Simulation summary

formula & symmetry & system & method & remark & dissolution energy at saturation [eV] & change in volume on solute incorporation [Å³ per solute atom] & solute magnetic moment [Bohr magnetons] \\
\hline
L10 FePt & P4/mmm & dilute Mo solute & r2SCAN meta-GGA & it replaces Fe & 0.27 & 2.6 & -0.9 \\